Simulation summary

orthorhombic MoCo5 in Cmmm, No. 65 was studied in r²SCAN, where its electronic DOS in a window of about ±0.2 eV centered on the Fermi energy equals 0.926 states/eV per atom, its spin polarization P close to the Fermi level equals -40.03 % and its highest spin moment of any atom equals 1.634 μ_B.
monoclinic Pt2AgAu in P2/m, No. 10 (+1% isotropic strain within the (001) plane) was studied in r²SCAN, where its electronic DOS in a window of about ±0.2 eV centered on the Fermi energy equals 0.472 states/eV per atom, its Fermi-surface average of v_F equals 6.435 10⁵ m/s, its strain energy equals 3.383 meV atom⁻¹ and its ⟨σ_∥⟩ (tension positive) equals 3.042 GPa.
the orthorhombic ordered InP0.5Sb0.5 (1 1 0) surface in Amm2, No. 38 (9.1 Å thin film) was studied in LDA, where its electronic DOS in a window of about ±0.2 eV centered on the Fermi energy equals 0.291 states/eV per atom.
orthorhombic La2Pd2Ag in Cmmm, No. 65 (-2% isotropic strain within the (001) plane) was studied in r²SCAN-L, where its electronic DOS in a window of about ±0.2 eV centered on the Fermi energy equals 0.716 states/eV per atom.
tetragonal Ta3TiRh2 in P4mm, No. 99 was studied in optB88-vdW, where its electronic DOS in a window of about ±0.2 eV centered on the Fermi energy equals 0.872 states/eV per atom.
Within PBEsol, hexagonal Nb4InC2O in P-6m2, No. 187 is found to have an electronic DOS in a window of about ±0.2 eV centered on the Fermi energy of 0.393 states/eV per atom, a modulus of rigidity (Hill average) of 90.51 GPa, a VRH Young's modulus of 235.7 GPa, a C11 of 333.1 GPa, a C12 of 111.4 GPa and a C13 of 144.3 GPa.
hexagonal Re3Se2Te4 in P-6m2, No. 187 (in the W3Se2Te4 lattice) was studied in rev-vdW-DF2, where its electronic DOS in a window of about ±0.2 eV centered on the Fermi energy equals 0.969 states/eV per atom.
Within HSE06, a (100) film of Ta3V2C5 (about 9 Å thick ({211} on the underlying cubic axes), with W for the outermost Ta) is found to have an electronic DOS in a window of about ±0.2 eV centered on the Fermi energy of 0.303 states/eV per atom.
the tetragonal Sr2TcO4 (0 0 1) surface in I4/mmm, No. 139 (19.2 Å thin film) was studied in HLE17, where its electronic DOS in a window of about ±0.2 eV centered on the Fermi energy equals 0.379 states/eV per atom.
Within HSE12s, the orthorhombic Zr2Zn3 (1 0 0) surface in Fdd2, No. 43 (6.9 Å thin film) is found to have an electronic DOS in a window of about ±0.2 eV centered on the Fermi energy of 0.814 states/eV per atom.
Within PBEsol, Ti5In in Cmmm (+1.5% uniaxial strain along [010]) is found to have an electronic DOS in a window of about ±0.2 eV centered on the Fermi energy of 1.338 states/eV per atom, a strain energy of 0.388 meV atom⁻¹ and a uniaxial tensile stress (negative in compression) of 0.813 GPa.
Within LDA (VWN), tetragonal ZrHfCu in P4/nmm, No. 129 is found to have an electronic DOS in a window of about ±0.2 eV centered on the Fermi energy of 0.610 states/eV per atom.
Within PBEsol, hexagonal TiCo7 in P-6m2, No. 187 (-1.5% isotropic strain within the (0001) plane) is found to have an electronic DOS in a window of about ±0.2 eV centered on the Fermi energy of 1.131 states/eV per atom, a spin polarization P close to the Fermi level of -48.55 %, a highest spin moment of any atom of 1.373 μ_B, a strain energy of 7.298 meV atom⁻¹ and a ⟨σ_∥⟩ (tension positive) of -7.420 GPa.
Within PBEsol, In3AlAs4 in Cmmm is found to have an electronic DOS in a window of about ±0.2 eV centered on the Fermi energy of 0.541 states/eV per atom.
monoclinic LuHfGe4 in Pm, No. 6 was studied in r²SCAN, where its electronic DOS in a window of about ±0.2 eV centered on the Fermi energy equals 0.267 states/eV per atom.
infinite-layer SrCuO2 in P4/mmm was studied in LDA (VWN), where its electronic DOS in a window of about ±0.2 eV centered on the Fermi energy equals 0.180 states/eV per atom and its Fermi-surface average of v_F equals 6.725 10⁵ m/s.
Within r²SCAN-L, rhombohedral MgNi4Ga3 in R-3m, No. 166 (under 8 GPa) is found to have an electronic DOS in a window of about ±0.2 eV centered on the Fermi energy of 0.440 states/eV per atom.
Within rev-vdW-DF2, rhombohedral HfSn2Se6 in R-3, No. 148 is found to have an electronic DOS in a window of about ±0.2 eV centered on the Fermi energy of 0.256 states/eV per atom.
Within LDA, tetragonal Ta2NbSb in P42/mmc, No. 131 is found to have an electronic DOS in a window of about ±0.2 eV centered on the Fermi energy of 0.449 states/eV per atom.
Within r²SCAN+SOC, cubic BaOsO3 in Pm-3m, No. 221 (under 4 GPa) is found to have an electronic DOS in a window of about ±0.2 eV centered on the Fermi energy of 0.624 states/eV per atom.
orthorhombic Sr2Au in Pnnm, No. 58 (+1.2% isotropic strain within the (010) plane) was studied in PBEsol, where its electronic DOS in a window of about ±0.2 eV centered on the Fermi energy equals 0.584 states/eV per atom, its strain energy equals 1.151 meV atom⁻¹ and its ⟨σ_∥⟩ (tension positive) equals 0.315 GPa.
Within rSCAN, PtCdAgZn in P4mm (on the lattice of PtAuAgZn) is found to have an electronic DOS in a window of about ±0.2 eV centered on the Fermi energy of 0.291 states/eV per atom.
Within WC, InB3N3P in Amm2 (at 6 GPa) is found to have an electronic DOS in a window of about ±0.2 eV centered on the Fermi energy of 0.321 states/eV per atom.
The (110) surface of Ti3MoGa2 in P4/mmm (4.5 Å film) was studied in HSEsol, where its electronic DOS in a window of about ±0.2 eV centered on the Fermi energy equals 0.844 states/eV per atom.
Within HSEsol, tetragonal ordered TaVGe0.5Si0.5 in P4mm, No. 99 is found to have an electronic DOS in a window of about ±0.2 eV centered on the Fermi energy of 0.373 states/eV per atom.
Within r²SCAN, tetragonal CrPt4Ni3 in I4/mmm, No. 139 (ε_[001] = -3.6%, uniaxial) is found to have an electronic DOS in a window of about ±0.2 eV centered on the Fermi energy of 0.997 states/eV per atom, a spin polarization P close to the Fermi level of -35.28 % and a highest spin moment of any atom of 2.857 μ_B.
Within r²SCAN, rhombohedral Al5N2PAs2 in R3m, No. 160 is found to have an electronic DOS in a window of about ±0.2 eV centered on the Fermi energy of 0.036 states/eV per atom.
tetragonal YCu3Ge in P4mm, No. 99 was studied in rev-vdW-DF2, where its electronic DOS in a window of about ±0.2 eV centered on the Fermi energy equals 0.494 states/eV per atom.
Within OFR2, the monoclinic Zr3NbBi (1 0 0) surface in C2/m, No. 12 (10.9 Å thin film) is found to have an electronic DOS in a window of about ±0.2 eV centered on the Fermi energy of 1.079 states/eV per atom.
rhombohedral Rh2CoPtAl4 in R-3m, No. 166 was studied in HISS, where its electronic DOS in a window of about ±0.2 eV centered on the Fermi energy equals 0.133 states/eV per atom, its spin polarization P close to the Fermi level equals 27.51 % and its highest spin moment of any atom equals 1.684 μ_B.
hexagonal V4AgAlC2 in P-6m2, No. 187 was studied in OFR2, where its electronic DOS in a window of about ±0.2 eV centered on the Fermi energy equals 0.574 states/eV per atom.
The (001) surface of Y3AlSe2 in Immm (12.7 Å film) was studied in r²SCAN+rVV10, where its electronic DOS in a window of about ±0.2 eV centered on the Fermi energy equals 0.181 states/eV per atom.